First-principles data

According to r2SCAN, Mg<sub>2</sub>SrBr<sub>6</sub> [#189] has a m<sub>e</sub>* of 0.30 mₑ.
At the r2SCAN level, CsGdCdO3 [Cmcm] shows a m<sub>e</sub>* of 0.50 mₑ.
At the r2SCAN level, FrLiZnS<sub>2</sub> [#119] shows a m<sub>e</sub>* of 0.25 mₑ.
According to rSCAN, NaHgN3O6 [R3] has a m<sub>e</sub>* of 0.44 mₑ.
At the r2SCAN level, Sr<sub>2</sub>CdRhO<sub>6</sub> [#14] shows a m<sub>e</sub>* of 6.20 mₑ.
At the PBEsol level, CuBSSe [Cc] (-0.8% biaxial strain in the (100) plane) shows a m<sub>e</sub>* of 0.42 mₑ.
At the r2SCAN level, EuGa<sub>2</sub>As<sub>2</sub>O<sub>7</sub> [#155] shows a m<sub>e</sub>* of 1.70 mₑ.
According to r2SCAN, YCuSnSeS2 [Cmcm] has a m<sub>e</sub>* of 0.57 mₑ.
According to LDA, NaNCO [#160] (at p = 10 GPa) has a m<sub>e</sub>* of 0.60 mₑ.
At the r2SCAN level, ordered MgS<sub>0.8</sub>Te<sub>0.2</sub> [#119] shows a m<sub>e</sub>* of 0.31 mₑ.
At the r2SCAN+rVV10 level, TeSe<sub>2</sub> [#166] shows a m<sub>e</sub>* of 0.16 mₑ.
According to TASK, CsHgScCl<sub>6</sub> [#149] (remark: doubtful) has a m<sub>e</sub>* of 1.70 mₑ.
At the r2SCAN level, CdZrSeO<sub>6</sub> [#149] shows a m<sub>e</sub>* of 0.37 mₑ.
According to r2SCAN+rVV10, C<sub>3</sub>H<sub>8</sub>N<sub>2</sub>O<sub>6</sub>Zn [#19] has a m<sub>e</sub>* of 6.00 mₑ.
At the r2SCAN+rVV10 level, C<sub>16</sub>H<sub>16</sub>CuO<sub>4</sub> [#2] shows a m<sub>e</sub>* of 37.00 mₑ.
At the r2SCAN+rVV10 level, Rb4BeBr6 [Cm] shows a m<sub>e</sub>* of 0.39 mₑ.
According to PBEsol, Y<sub>3</sub>GaO<sub>6</sub> [#36] (uniaxial [100] strain of +1.6%) has a m<sub>e</sub>* of 0.46 mₑ.
According to r2SCAN+D3(BJ), C<sub>6</sub>H<sub>6</sub>N<sub>2</sub>O<sub>2</sub>Te [#2] has a m<sub>e</sub>* of 2.13 mₑ.
At the r2SCAN+rVV10 level, BiInS3 [P21/m] shows a m<sub>e</sub>* of 0.35 mₑ.
According to PBEsol, SrHfO<sub>3</sub> [#63] (uniaxial [100] strain of +2%) has a m<sub>e</sub>* of 0.55 mₑ.
According to HSE06, K<sub>2</sub>Ti<sub>4</sub>O<sub>9</sub> [#12] (remark: doubtful) has a m<sub>e</sub>* of 2.39 mₑ.
At the r2SCAN+rVV10 level, C<sub>20</sub>H<sub>18</sub>N<sub>2</sub>O<sub>8</sub> [#2] shows a m<sub>e</sub>* of 5.90 mₑ.
At the r2SCAN level, KSb<sub>4</sub>F<sub>13</sub> [#82] shows a m<sub>e</sub>* of 2.00 mₑ.
According to r2SCAN, BaCdAsF [#129] has a m<sub>e</sub>* of 0.27 mₑ.